{"formula": "ZrNbO4", "sg": "Pmmm, #47", "xc": "DFT-PBEsol", "formation energy [eV/atom]": -3.0}